Computed values

At the PBEsol level, the indium aluminum gallium sulfide In₂AlGaS₄ [I4̄2m, tetragonal] shows a cell volume V of 354.5 Å³ and a number of formula units Z of 2.

At the SevenNet-l3i5 (machine-learned potential) level, CoCu$_{3}$Ni$_{4}$ [P4/mmm, No. 123] shows a cell volume V (Z = 1) of 89.07 Å³ and a volume per atom of 11.13 Å³.

According to MS1, CHfN$_{3}$Zr$_{3}$ [P4mm, No. 99] has a cell volume V (Z = 1) of 97.22 Å³ and a volume per atom of 12.15 Å³.

At the r2SCAN level, BaCuZnF7 [P21/c] shows a cell volume V (40 atoms) of 514.0 Å³.